Calculated properties

Crystal & Symmetry & Functional & Remark & Result \\
\hline
HgBe$_{2}$F$_{6}$ & C2/c & r²SCAN+rVV10 & - & maximum eigenvalue of the hole effective-mass tensor 12.22 m_0; vertical energy spacing from the valence band edge to the next band below 0.08 eV; minimum CB to CB+1 separation ΔE$_{min}$ around the CBM 1.48 eV; minimum VB1–VB2 splitting over states near the VBM 0.00 eV; absolute CBM offset between spin channels 0.00 eV; energy separation between the VBM and the opposite-spin valence band edge 0.00 eV \\
AgCuTeBr6 & R3 & r²SCAN+D4 & or more & maximum eigenvalue of the hole effective-mass tensor 50 m_0 \\
Cs2Se & Pnma & r²SCAN+rVV10 & - & maximum eigenvalue of the hole effective-mass tensor 4.24 m_0; vertical energy spacing from the valence band edge to the next band below 0.06 eV; minimum CB to CB+1 separation ΔE$_{min}$ around the CBM 0.32 eV; minimum VB1–VB2 splitting over states near the VBM 0.00 eV \\
LiTaN2 & R-3m & r²SCAN & - & maximum eigenvalue of the hole effective-mass tensor 0.85 m_0; vertical energy spacing from the valence band edge to the next band below 1.36 eV; minimum CB to CB+1 separation ΔE$_{min}$ around the CBM 3.11 eV; minimum VB1–VB2 splitting over states near the VBM 0.00 eV \\
Rb$_{2}$Hg$_{3}$Se$_{4}$ & P$\bar{1}$ & r²SCAN+rVV10 & - & maximum eigenvalue of the hole effective-mass tensor 7.24 m_0; vertical energy spacing from the valence band edge to the next band below 0.11 eV; minimum CB to CB+1 separation ΔE$_{min}$ around the CBM 0.44 eV; minimum VB1–VB2 splitting over states near the VBM 0.00 eV \\
Li2CdGeO4 & I-4 & r²SCAN & - & maximum eigenvalue of the hole effective-mass tensor 46.41 m_0; vertical energy spacing from the valence band edge to the next band below 0.27 eV; minimum CB to CB+1 separation ΔE$_{min}$ around the CBM 3.71 eV; minimum VB1–VB2 splitting over states near the VBM 0.00 eV \\
In$_{4}$TeSe$_{5}$ & P1 & r²SCAN+rVV10 & - & maximum eigenvalue of the hole effective-mass tensor 4.15 m_0; vertical energy spacing from the valence band edge to the next band below 0.07 eV; minimum CB to CB+1 separation ΔE$_{min}$ around the CBM 0.66 eV; minimum VB1–VB2 splitting over states near the VBM 0.02 eV \\
NbS$_{2}$ICl & Cm & r²SCAN+rVV10 & or more & maximum eigenvalue of the hole effective-mass tensor 50 m_0 \\
InPS$_{4}$ & I$\bar{4}$ & r²SCAN+rVV10 & - & maximum eigenvalue of the hole effective-mass tensor 1.159 m_0; vertical energy spacing from the valence band edge to the next band below 0.56 eV \\
HgMnS$_{2}$ & P$\bar{4}$m2 & r²SCAN+rVV10 & - & maximum eigenvalue of the hole effective-mass tensor 3.10 m_0; vertical energy spacing from the valence band edge to the next band below 0.27 eV; minimum CB to CB+1 separation ΔE$_{min}$ around the CBM 1.58 eV; minimum VB1–VB2 splitting over states near the VBM 0.08 eV \\
InCrGeS$_{4}$ & P2/m & r²SCAN & - & maximum eigenvalue of the hole effective-mass tensor 2.17 m_0; vertical energy spacing from the valence band edge to the next band below 0.73 eV; minimum CB to CB+1 separation ΔE$_{min}$ around the CBM 0.39 eV; minimum VB1–VB2 splitting over states near the VBM 0.56 eV \\
KAgTe2 & P4/mbm & r²SCAN & - & maximum eigenvalue of the hole effective-mass tensor 1.62 m_0; hole density-of-states effective mass 3.16 m_0; vertical energy spacing from the valence band edge to the next band below 0.00 eV; minimum VB1–VB2 splitting over states near the VBM 0.00 eV; contrast between the preferred directions of electrons and holes 10.5; average effective mass of the heavier carrier 0.93 m_0 \\
cotunnite-type PbBr$_{2}$ & - & r²SCAN & - & maximum eigenvalue of the hole effective-mass tensor 3.12 m_0; vertical energy spacing from the valence band edge to the next band below 0.08 eV; minimum CB to CB+1 separation ΔE$_{min}$ around the CBM 0.00 eV; minimum VB1–VB2 splitting over states near the VBM 0.00 eV; direction-averaged effective mass of electrons or holes, whichever is heavier (r2SCAN) 1.86 m_0; max(m$_{e}$*, m$_{h}$*)/min(m$_{e}$*, m$_{h}$*) from r2SCAN mean effective masses 2.31 \\
CsMnBi & P4/nmm & r²SCAN+rVV10 & - & maximum eigenvalue of the hole effective-mass tensor 38.54 m_0; vertical energy spacing from the valence band edge to the next band below 0.00 eV; minimum CB to CB+1 separation ΔE$_{min}$ around the CBM 0.00 eV; minimum VB1–VB2 splitting over states near the VBM 0.00 eV \\
HfGeTe$_{4}$ & Cmc2$_{1}$ & r²SCAN+rVV10 & - & maximum eigenvalue of the hole effective-mass tensor 0.88 m_0; vertical energy spacing from the valence band edge to the next band below 0.30 eV; minimum CB to CB+1 separation ΔE$_{min}$ around the CBM 0.00 eV; minimum VB1–VB2 splitting over states near the VBM 0.20 eV; average in-plane m$_{h}$* 0.44 m_0 \\
CaSb$_{2}$S$_{4}$ & R$\bar{3}$m & r²SCAN & - & maximum eigenvalue of the hole effective-mass tensor 0.87 m_0; hole density-of-states effective mass 0.78 m_0; vertical energy spacing from the valence band edge to the next band below 1.54 eV; minimum VB1–VB2 splitting over states near the VBM 0.79 eV \\
NaBeSb & P6$_{3}$/mmc & r²SCAN & - & maximum eigenvalue of the hole effective-mass tensor 4.68 m_0; vertical energy spacing from the valence band edge to the next band below 0.00 eV; minimum CB to CB+1 separation ΔE$_{min}$ around the CBM 0.41 eV; minimum VB1–VB2 splitting over states near the VBM 0.00 eV \\
NaBiS$_{2}$ & I4$_{1}$/amd & r²SCAN+rVV10 & - & maximum eigenvalue of the hole effective-mass tensor 1.73 m_0; vertical energy spacing from the valence band edge to the next band below 0.59 eV; minimum CB to CB+1 separation ΔE$_{min}$ around the CBM 0.00 eV; minimum VB1–VB2 splitting over states near the VBM 0.26 eV; largest effective mass of either carrier type along any direction 2.14 m_0 \\
TlCuO & I$\bar{4}$m2 & r²SCAN & - & maximum eigenvalue of the hole effective-mass tensor 3.614 m_0; vertical energy spacing from the valence band edge to the next band below 0.00 eV; average effective mass of the heavier carrier 1.95 m_0 \\
Ba$_{2}$SiP$_{4}$ & I$\bar{4}$2d & r²SCAN+rVV10 & - & maximum eigenvalue of the hole effective-mass tensor 0.97 m_0; vertical energy spacing from the valence band edge to the next band below 0.00 eV; minimum CB to CB+1 separation ΔE$_{min}$ around the CBM 0.39 eV; minimum VB1–VB2 splitting over states near the VBM 0.00 eV; hole Fermi surface complexity factor 2.6 \\
Sr2GaSbO6 & I4/m & r²SCAN & - & maximum eigenvalue of the hole effective-mass tensor 2.62 m_0; vertical energy spacing from the valence band edge to the next band below 0.00 eV; minimum CB to CB+1 separation ΔE$_{min}$ around the CBM 3.89 eV; minimum VB1–VB2 splitting over states near the VBM 0.00 eV \\
HgBr & P$\bar{3}$m1 & r²SCAN+rVV10 & - & maximum eigenvalue of the hole effective-mass tensor 5.05 m_0; hole density-of-states effective mass 4.95 m_0; vertical energy spacing from the valence band edge to the next band below 0.62 eV; minimum VB1–VB2 splitting over states near the VBM 0.41 eV; average in-plane m$_{h}$* 5.05 m_0 \\
SrAl4O7 & C2/c & r²SCAN & or more & maximum eigenvalue of the hole effective-mass tensor 50 m_0 \\
LiSbS$_{2}$ & Fdd2 & r²SCAN+rVV10 & - & maximum eigenvalue of the hole effective-mass tensor 0.43 m_0; vertical energy spacing from the valence band edge to the next band below 0.78 eV; minimum CB to CB+1 separation ΔE$_{min}$ around the CBM 0.00 eV; minimum VB1–VB2 splitting over states near the VBM 0.43 eV; average effective mass of the heavier carrier 0.34 m_0 \\